Calculated properties

- ATO-framework AlAsO4 at T = 420 K and P = 8 bar, Kr containing 20% Xe, depressurized to 0.02 bar: PBE-D4 delta loading 0.587 mmol/g, proportion of the adsorbed gas released 91.0 %